AuSbO₂ (R3̄m)
functional: HSE06
electron effective mass: 0.46 m_e

yttrium scandate (YScO₃) (R3̄), absolute temperature 600 K
functional: r2SCAN
median free path (heat carriers): 34 nm
median speed (heat carriers): 3.8 km/s
median lifetime (heat carriers): 6.5 ps